Within HSE06 hybrid DFT, Ag$_2$GeTeO$_6$ (R3, no. 146) is found to have a theoretical direct gap E$_g$^dir of 2.02 eV and a bandgap calculated with spin–orbit coupling (SOC) of 1.97 eV. Within HSE06 hybrid DFT, PrCu3Fe4O12 (Im-3) (remark: 4f levels left out) is found to have a theoretical direct gap E$_g$^dir of 2.12 eV. zinc-blende ZnSe (F-43m, no. 216) was studied in GGA-PBEsol, where its theoretical direct gap E$_g$^dir equals 1.22 eV. Experimentally, ZnSe (F-43m) has a band gap of 2.82 eV (zincblende, direct). Within r2SCAN meta-GGA, BeZnSi2P4 (I-4) is found to have a theoretical direct gap E$_g$^dir of 1.56 eV. AlBe$_2$NaO$_4$ (R-3m, no. 166) was studied in HSE06 hybrid DFT, where its theoretical direct gap E$_g$^dir equals 7.52 eV. NbAg$_3$Cl$_2$F$_6$ (C2/m, no. 12) was studied in HSE06 hybrid DFT, where its theoretical direct gap E$_g$^dir equals 3.56 eV and its bandgap calculated with spin–orbit coupling (SOC) equals 3.42 eV. Within r2SCAN+U, BaMnV2O8 (C2/m) is found to have a theoretical direct gap E$_g$^dir of 2.38 eV. Within HSE06 hybrid DFT, FrAg2Br3 (Cmcm) is found to have a theoretical direct gap E$_g$^dir of 3.17 eV, a bandgap calculated with spin–orbit coupling (SOC) of 3.06 eV and a theoretical min. direct gap (incl. SOC) of 3.06 eV. VTi$_2$Se$_4$ (Cm, no. 8) was studied in HSE06 hybrid DFT, where its theoretical direct gap E$_g$^dir equals 1.23 eV. PtPd$_3$Rb$_2$Se$_6$ (P-3m1, no. 164) was studied in HSE06 hybrid DFT, where its theoretical direct gap E$_g$^dir equals 1.99 eV. MgSr$_2$BaSi$_2$O$_8$ (P-3m1, no. 164) was studied in HSE06 hybrid DFT, where its theoretical direct gap E$_g$^dir equals 6.83 eV, its bandgap calculated with spin–orbit coupling (SOC) equals 6.66 eV, its crystal density equals 4.71 g/cm3 and its energy relative to the most stable decomposition products equals -4 meV/atom. Within GW (G0W0@r2SCAN), beta-AgVO3 (Cm) is found to have a theoretical direct gap E$_g$^dir of 2.77 eV, a quasiparticle renormalization factor Z at the VBM of 0.71, a renormalisation factor Z at the conduction-band minimum of 0.70, a bandgap calculated with spin–orbit coupling (SOC) of 2.73 eV and a theoretical min. direct gap (incl. SOC) of 2.75 eV.